Simulation summary

- Hf2CoCuSn2 in P-42c: DFT-r2SCAN unit cell volume (Z = 4) 456.0 Å³
- fcc zinc: DFT-PBE conventional cell volume (4 atoms) 60.60 Å³
- ZnCo3Te4 in P-43m, no. 215: DFT-r2SCAN cell volume (8 atoms) 215.8 Å³
- HfPt2SSe5 in P3m1: rVV10 unit cell volume (9 atoms) 205.7 Å³
- La2Zr2O5Te2 in I4/mmm, no. 139: MACE-MPA-0+D3(BJ) (machine-learned potential) (remark: doubtful: it relaxed to a cell whose proportions differ from the given one's by over 8%) volume of the conventional unit cell (Z = 2) 445.5 Å³
- Hg2Zn3SeTe4 in R3m: Stillinger-Weber (force field) volume of the unit cell (hexagonal axes) 879.9 Å³, number of formula units Z 3
- ScZrN2 in P63/mmc: DFT-PBEsol cell volume V 91.44 Å³, number of formula units Z 2
- spinel cadmium chromium selenide in Fd-3m, no. 227: r2SCAN, at 300 K with vibrations volume of the unit cell 1275 Å³, number of formula units Z 8
- Au2Ga2Sn in P6_3/mmc, no. 194: DFT-PBEsol unit-cell volume (Z = 2) 201.4 Å³, volume per atom 20.14 Å³
- SrNiCu2Ga4 in R-3m, no. 166: DFT-PBEsol unit cell volume (hexagonal axes, 24 atoms) 404.0 Å³
- Cu(OH)Cl in P2_1, no. 4: r2SCAN+rVV10 unit cell volume 106.7 Å³, number of atoms in the cell 8
- CoRuPt2Ni6Al6 in Imm2, no. 44: DFT-HSE06 cell volume V 389.7 Å³, number of formula units Z 2, volume per atom 12.18 Å³